{"formula": "KLiRhF6", "sg": "P312, no. 149", "xc": "DFT (PBEsol)", "unit cell volume (Z = 1) [Å³]": 136.7, "volume per atom [Å³]": 15.18}
{"formula": "Hg6Se4TeS", "sg": "Cm, no. 8", "xc": "Stillinger-Weber (force field)", "unit cell volume (Z = 2) [Å³]": 683.0}
{"formula": "Si2GeSn", "sg": "P2/m", "xc": "DFT (LDA)", "unit cell volume [Å³]": 187.5, "number of formula units Z": 2}
{"formula": "Cu2MoO6", "sg": "C2/m, no. 12", "xc": "DFT (r2SCAN)", "unit cell volume (Z = 4) [Å³]": 458.3}
{"formula": "TaMo", "sg": "Amm2", "xc": "SevenNet-0 (machine-learned potential)", "unit cell volume [Å³]": 271.8, "number of atoms in the cell": 16}
{"formula": "NdFeTe3", "sg": "P4/nmm, no. 129", "xc": "HSE06+D3", "unit cell volume [Å³]": 274.2, "number of formula units Z": 2}
{"formula": "ZnPdF6", "sg": "R-3, no. 148", "xc": "DFT (r2SCAN)", "unit cell volume (hexagonal axes, Z = 3) [Å³]": 290.2, "volume per atom [Å³]": 12.09}
{"formula": "Ba6FeCoC8", "sg": "P-1", "xc": "DFT (PBEsol)", "unit cell volume [Å³]": 319.7, "number of formula units Z": 1, "volume per atom [Å³]": 19.98}
{"formula": "Zr2Fe", "sg": "I4/mcm, no. 140", "xc": "DFT (r2SCAN)", "unit cell volume [Å³]": 228.1, "number of atoms in the cell": 12}
{"formula": "Ga2AlPAs2", "sg": "P3m1, no. 156", "xc": "GFN1-xTB (tight binding)", "unit cell volume (Z = 1) [Å³]": 137.0, "volume per atom [Å³]": 22.83}
{"formula": "Zn4InP5", "sg": "Pnma", "xc": "r2SCAN+rVV10", "unit cell volume (Z = 4) [Å³]": 786.4}
{"formula": "RbClF", "sg": "I4/mmm, no. 139", "xc": "TPSS", "unit cell volume (Z = 4) [Å³]": 318.2}
{"formula": "Mn3FeSi6", "sg": "Pcc2, no. 27", "xc": "DFT (r2SCAN)", "unit cell volume (20 atoms) [Å³]": 247.4, "volume per atom [Å³]": 12.37}
{"formula": "matlockite-type strontium fluorochloride", "sg": "P4/nmm, no. 129", "xc": "r2SCAN0", "unit cell volume [Å³]": 117.6, "number of atoms in the cell": 6}
{"formula": "B2 YIr", "sg": "Pm-3m, no. 221", "xc": "r2SCAN+D4", "unit cell volume (Z = 1) [Å³]": 39.50}
{"formula": "Hf5Cr", "sg": "Cmmm, no. 65", "xc": "HSE12s", "unit cell volume [Å³]": 252.2, "number of atoms in the cell": 12}
{"formula": "CsKCu2C4", "sg": "P4/mmm", "xc": "DFT (PBEsol)", "unit cell volume [Å³]": 404.9, "number of atoms in the cell": 16}
{"formula": "TiWSi", "sg": "Pnma, no. 62", "xc": "DFT (PBEsol)", "unit cell volume [Å³]": 179.3, "number of atoms in the cell": 12}
{"formula": "Co2In2Ge", "sg": "P-3m1", "xc": "DFT (r2SCAN)", "unit cell volume (5 atoms) [Å³]": 79.31}
{"formula": "Ba2GeSe2S2", "sg": "P2_1/m, no. 11", "xc": "DFT (PBEsol)", "unit cell volume [Å³]": 394.0, "number of formula units Z": 2}
{"formula": "V3RuNi3Si5", "sg": "R3m", "xc": "MACE-MPA-0 (machine-learned potential)", "unit cell volume (hexagonal axes, 36 atoms) [Å³]": 509.6}
{"formula": "Cu4In3Sn3Sb2", "sg": "R3m, no. 160", "xc": "MACE-MPA-0 (machine-learned potential)", "unit cell volume (hexagonal axes) [Å³]": 833.3, "number of atoms in the cell": 36, "volume per atom [Å³]": 23.15}
{"formula": "ScNb2O6", "sg": "P2_1/c, no. 14", "xc": "DFT (r2SCAN)", "unit cell volume (Z = 2) [Å³]": 213.7, "volume per atom [Å³]": 11.87}
{"formula": "Cs2PbCl3I3", "sg": "R3m", "xc": "DFT (PBE)", "unit cell volume (hexagonal axes) [Å³]": 1137, "number of formula units Z": 3}